DFT results

Bi1 Na4 Pu3 S8 (space group R-3m) by r2SCAN -> root-mean-square displacement of sodium along the c axis at 298 K 0.129 Å, rms vibrational amplitude of sodium in a direction perpendicular to c at 298 K 0.145 Å, root-mean-square displacement of bismuth along the c axis at 298 K 0.107 Å, rms vibrational amplitude of bismuth in a direction perpendicular to c at 298 K 0.093 Å, root-mean-square displacement of plutonium along the c axis at 298 K 0.101 Å, rms vibrational amplitude of plutonium in a direction perpendicular to c at 298 K 0.083 Å
Sr4Cu2O7 (space group P21/c) by r2SCAN -> rms displacement of O along the a axis at 298 K 0.082 Å, b-axis RMS displacement of O at 298 K 0.092 Å, root-mean-square displacement of oxygen along the c axis at 298 K 0.091 Å
K2B2Se7 (space group C2/c) by r²SCAN+rVV10 -> rms displacement of Se along the a axis at 298 K 0.140 Å, b-axis RMS displacement of Se at 298 K 0.143 Å, root-mean-square displacement of selenium along the c axis at 298 K 0.143 Å
Bi2 O10 Te2 W1 (space group C2/c) by r²SCAN+rVV10 -> rms displacement of Bi along the a axis at 298 K 0.086 Å, b-axis RMS displacement of Bi at 298 K 0.092 Å, root-mean-square displacement of bismuth along the c axis at 298 K 0.087 Å, rms displacement of W along the a axis at 298 K 0.090 Å, b-axis RMS displacement of W at 298 K 0.068 Å, root-mean-square displacement of tungsten along the c axis at 298 K 0.068 Å
β-Ca3N2 by r2SCAN -> root-mean-square displacement of calcium along the c axis at 298 K 0.089 Å, rms vibrational amplitude of calcium in a direction perpendicular to c at 298 K 0.086 Å, root-mean-square displacement of nitrogen along the c axis at 298 K 0.093 Å, rms vibrational amplitude of nitrogen in a direction perpendicular to c at 298 K 0.090 Å
Hf1 Rb3 Sc3 Se8 (space group R-3m) by r²SCAN+rVV10 -> root-mean-square displacement of selenium along the c axis at 298 K 0.097 Å, rms vibrational amplitude of selenium in a direction perpendicular to c at 298 K 0.092 Å
Ca1 H2 O7 P2 (space group C2/c) by r2SCAN -> rms displacement of Ca along the a axis at 298 K 0.093 Å, b-axis RMS displacement of Ca at 298 K 0.090 Å, root-mean-square displacement of calcium along the c axis at 298 K 0.099 Å, rms displacement of H along the a axis at 298 K 0.164 Å, b-axis RMS displacement of H at 298 K 0.139 Å, root-mean-square displacement of hydrogen along the c axis at 298 K 0.166 Å
Bi1 Ga1 Pd2 Zr2 (space group I-42d) by r2SCAN -> root-mean-square displacement of bismuth along the c axis at 298 K 0.073 Å, rms vibrational amplitude of bismuth in a direction perpendicular to c at 298 K 0.070 Å
Ir1 Sn1 Y1 (space group Pnma) by r2SCAN -> rms displacement of Y along the a axis at 298 K 0.085 Å, b-axis RMS displacement of Y at 298 K 0.089 Å, root-mean-square displacement of yttrium along the c axis at 298 K 0.085 Å, rms displacement of Ir along the a axis at 298 K 0.089 Å, b-axis RMS displacement of Ir at 298 K 0.077 Å, root-mean-square displacement of iridium along the c axis at 298 K 0.081 Å
F3 K1 Mn1 O3 P1 (space group P21/c) by r²SCAN+U -> rms displacement of F along the a axis at 298 K 0.132 Å, b-axis RMS displacement of F at 298 K 0.117 Å, root-mean-square displacement of fluorine along the c axis at 298 K 0.118 Å
NaLiTe (space group Pnma) by r²SCAN+rVV10 -> rms displacement of Te along the a axis at 298 K 0.114 Å, b-axis RMS displacement of Te at 298 K 0.112 Å, root-mean-square displacement of tellurium along the c axis at 298 K 0.119 Å
ordered TiGe0.25Si0.75 (space group P21/m) by r2SCAN -> rms displacement of Si along the a axis at 298 K 0.065 Å, b-axis RMS displacement of Si at 298 K 0.060 Å, root-mean-square displacement of silicon along the c axis at 298 K 0.068 Å
O1 S2 Tb2 (space group P21/c) by r2SCAN -> rms displacement of S along the a axis at 298 K 0.085 Å, b-axis RMS displacement of S at 298 K 0.083 Å, root-mean-square displacement of sulfur along the c axis at 298 K 0.085 Å
hexagonal Laves phase ZrAl2 by r2SCAN -> root-mean-square displacement of zirconium along the c axis at 298 K 0.059 Å, rms vibrational amplitude of zirconium in a direction perpendicular to c at 298 K 0.060 Å, root-mean-square displacement of aluminum along the c axis at 298 K 0.076 Å, rms vibrational amplitude of aluminum in a direction perpendicular to c at 298 K 0.072 Å
Cr1 Gd1 O6 Te1 (space group P-31c) by r²SCAN+U -> root-mean-square displacement of gadolinium along the c axis at 298 K 0.061 Å, rms vibrational amplitude of gadolinium in a direction perpendicular to c at 298 K 0.073 Å, root-mean-square displacement of chromium along the c axis at 298 K 0.069 Å, rms vibrational amplitude of chromium in a direction perpendicular to c at 298 K 0.055 Å, root-mean-square displacement of tellurium along the c axis at 298 K 0.061 Å, rms vibrational amplitude of tellurium in a direction perpendicular to c at 298 K 0.052 Å
Ba1 Cd1 S2 (space group Pnma) by r²SCAN+rVV10 -> rms displacement of S along the a axis at 298 K 0.123 Å, b-axis RMS displacement of S at 298 K 0.102 Å, root-mean-square displacement of sulfur along the c axis at 298 K 0.106 Å
monazite-type CaSeO4 by r2SCAN -> rms displacement of O along the a axis at 298 K 0.112 Å, b-axis RMS displacement of O at 298 K 0.117 Å, root-mean-square displacement of oxygen along the c axis at 298 K 0.111 Å
Ba2Cu(PO4)2 (space group C2/m) by r2SCAN -> rms displacement of Ba along the a axis at 298 K 0.086 Å, b-axis RMS displacement of Ba at 298 K 0.093 Å, root-mean-square displacement of barium along the c axis at 298 K 0.092 Å, rms displacement of Cu along the a axis at 298 K 0.085 Å, b-axis RMS displacement of Cu at 298 K 0.072 Å, root-mean-square displacement of copper along the c axis at 298 K 0.097 Å
Rb2Zn(H2P2O7)2·2H2O (space group P-1) by r2SCAN -> rms displacement of H along the a axis at 298 K 0.183 Å, b-axis RMS displacement of H at 298 K 0.178 Å, root-mean-square displacement of hydrogen along the c axis at 298 K 0.169 Å, rms displacement of P along the a axis at 298 K 0.107 Å, b-axis RMS displacement of P at 298 K 0.119 Å, root-mean-square displacement of phosphorus along the c axis at 298 K 0.106 Å
perovskite DyCoO3 by r²SCAN+U -> rms displacement of Dy along the a axis at 298 K 0.058 Å, b-axis RMS displacement of Dy at 298 K 0.059 Å, root-mean-square displacement of dysprosium along the c axis at 298 K 0.062 Å, rms displacement of Co along the a axis at 298 K 0.050 Å, b-axis RMS displacement of Co at 298 K 0.049 Å, root-mean-square displacement of cobalt along the c axis at 298 K 0.051 Å
Ag3 Li1 O2 (space group Ibam) by r2SCAN -> rms displacement of O along the a axis at 298 K 0.120 Å, b-axis RMS displacement of O at 298 K 0.109 Å, root-mean-square displacement of oxygen along the c axis at 298 K 0.105 Å
LaCrO4 (space group P21/c) by r²SCAN+U -> rms displacement of O along the a axis at 298 K 0.098 Å, b-axis RMS displacement of O at 298 K 0.107 Å, root-mean-square displacement of oxygen along the c axis at 298 K 0.102 Å
C3H6LiO7P (space group P-1) by r²SCAN+rVV10 -> rms displacement of Li along the a axis at 298 K 0.139 Å, b-axis RMS displacement of Li at 298 K 0.123 Å, root-mean-square displacement of lithium along the c axis at 298 K 0.161 Å, rms displacement of H along the a axis at 298 K 0.196 Å, b-axis RMS displacement of H at 298 K 0.184 Å, root-mean-square displacement of hydrogen along the c axis at 298 K 0.210 Å
La5 N1 O2 S4 (space group C2/m) by r2SCAN -> rms displacement of N along the a axis at 298 K 0.083 Å, b-axis RMS displacement of N at 298 K 0.091 Å, root-mean-square displacement of nitrogen along the c axis at 298 K 0.088 Å, rms displacement of S along the a axis at 298 K 0.088 Å, b-axis RMS displacement of S at 298 K 0.089 Å, root-mean-square displacement of sulfur along the c axis at 298 K 0.094 Å